Task: estimate the r2SCAN+U result for Ni2MoO4 (Fd-3m).
Answer: volume of the conventional unit cell 609.3 Å³ and number of formula units Z 8